{"formula": "CuCaAs", "sg": "P4/nmm", "xc": "SCAN", "remark": "doubtful: it includes the strain energy of another functional's geometry", "relative energy vs. the P63/mmc polymorph [meV per atom]": 89.84}